DFT results

At the r2SCAN level, Sr3Cu2Mo4O16(0 0 1) (space group P-1) shows an adsorption energy of whole H2S in r2SCAN of -0.72 eV.